Computed values

When a self-trapped hole in CaMgP2O7 (calcium magnesium diphosphate) (P-1) is calculated with r²SCAN, the level above valence band is 2.82 eV, the distortion energy is 1.67 eV and the hopping barrier is 0.52 eV.